When 2H-GaAgO2 (P63/mmc, no. 194) is calculated with PET-OMAD-S (machine-learned potential), the standard entropy at 298.15 K is 91.72 J/(mol K).